Computed values

Within DFT (r2SCAN), InI in Cmcm, no. 63 is found to have a volume of the unit cell of 302.3 Å³ and a number of atoms in the cell of 8.
Within MACE-MPA-0+D3(BJ) (machine-learned potential), 2H-LiNbS2 is found to have a volume of the unit cell (8 atoms) of 122.7 Å³.
Within DFT (r2SCAN), Y4As3S in I4/mmm, no. 139 is found to have a volume of the unit cell (16 atoms) of 381.0 Å³.
Within r²SCAN+U+rVV10, LuCuO3 in P63cm, no. 185 is found to have a volume of the unit cell (Z = 6) of 347.1 Å³.
CaRu2P2 in Fmmm, no. 69 was studied in r²SCAN-L, where its volume of the unit cell equals 326.7 Å³ and its number of formula units Z equals 4.
Within r²SCAN+D4, TaSeS in P63mc, no. 186 is found to have a volume of the unit cell (Z = 2) of 127.1 Å³.
Within r²SCAN+U+rVV10, CsCrBr3 in I4/mcm, no. 140 is found to have a volume of the unit cell (20 atoms) of 602.0 Å³.
GaBiTa2O8 in Cm was studied in hybrid DFT (HSE06), where its volume of the unit cell (24 atoms) equals 300.8 Å³.
MgCdZn2S4 in I-4, no. 82 was studied in DFT (r2SCAN), where its volume of the unit cell equals 346.6 Å³, its number of formula units Z equals 2 and its volume per atom equals 21.66 Å³.
CsAgO in I4/mmm, no. 139 was studied in DFT-PBEsol, where its volume of the unit cell equals 630.9 Å³ and its number of formula units Z equals 8.
SnF4 in I4/mmm, no. 139 was studied in DFT (LDA), where its volume of the unit cell (Z = 2) equals 123.6 Å³ and its volume per atom equals 12.36 Å³.
Within r²SCAN+rVV10, GaSeS in P1, no. 1 is found to have a volume of the unit cell (6 atoms) of 139.7 Å³ and a volume per atom of 23.29 Å³.
Within PET-MAD-S 1.6 (machine-learned potential), In2AlGaS6 in P1, no. 1 is found to have a volume of the unit cell of 241.1 Å³ and a number of formula units Z of 1.
Au2PbP2 in Cmcm was studied in DFT-PBEsol, where its volume of the unit cell (Z = 4) equals 412.7 Å³.
RuCuZn2 in Fm-3m, no. 225 was studied in hybrid DFT (HSE06), where its volume of the unit cell equals 209.6 Å³, its number of formula units Z equals 4 and its volume per atom equals 13.10 Å³.
Within SevenNet-l3i5 (machine-learned potential), Co2InGe2 in P-3m1, no. 164 is found to have a volume of the unit cell of 78.43 Å³ and a number of formula units Z of 1.
Within SevenNet-l3i5 (machine-learned potential), NaLaSn2O6 in Amm2, no. 38 is found to have a volume of the unit cell (Z = 2) of 272.2 Å³.
Within DFT (r2SCAN), Mg4Hg2In2Te in I4/mmm, no. 139 is found to have a volume of the unit cell of 414.0 Å³ and a number of atoms in the cell of 18.
Pb6ZrO8 in P21/c, no. 14 was studied in DFT (r2SCAN), where its volume of the unit cell equals 1184 Å³ and its number of atoms in the cell equals 60.
Within MACE-MPA-0 (machine-learned potential), InBiS2 in C2/c is found to have a volume of the unit cell (16 atoms) of 415.3 Å³.
Nb2VCo3 in P63/mmc, no. 194 was studied in DFT (r2SCAN), where its volume of the unit cell equals 158.9 Å³ and its number of formula units Z equals 2.
ordered In0.5Al0.5Te in I4/mcm, no. 140 was studied in r²SCAN+rVV10, where its volume of the unit cell equals 484.6 Å³ and its number of atoms in the cell equals 16.
Within rev-vdW-DF2, GaAsS3 in Cmc21, no. 36 is found to have a volume of the unit cell of 435.0 Å³ and a number of formula units Z of 4.
Within DFT (r2SCAN), wurtzite ZnSe is found to have a volume of the unit cell (4 atoms) of 90.30 Å³.
Within DFT (r2SCAN), RuRhNiAl3 in P4mm, no. 99 is found to have a volume of the unit cell (Z = 1) of 76.67 Å³.
Within DFT (r2SCAN), Rh4Ge3Sb6Te3 in R3, no. 146 is found to have a volume of the unit cell (hexagonal axes) of 1149 Å³, a number of atoms in the cell of 48 and a volume per atom of 23.93 Å³.
Within DFT-PBE, ordered Sn0.75Si0.25O2 in Immm, no. 71 is found to have a volume of the unit cell (24 atoms) of 279.1 Å³.
Cs2TaBr6 in P-3m1, no. 164 was studied in MS-PBEl, where its volume of the unit cell (9 atoms) equals 376.2 Å³.
RbGaPH in P3m1 was studied in DFT (LDA), where its volume of the unit cell equals 80.51 Å³, its number of formula units Z equals 1 and its volume per atom equals 20.13 Å³.
SnSi3O8 in C2 was studied in DFT-PBE, where its volume of the unit cell equals 384.8 Å³ and its number of atoms in the cell equals 24.
Sn3S2Te in I4/mmm was studied in r²SCAN+rVV10, where its volume of the unit cell equals 322.4 Å³ and its number of formula units Z equals 2.
Within r²SCAN+rVV10, Ba2Bi in I4/mmm is found to have a volume of the unit cell (Z = 2) of 301.0 Å³.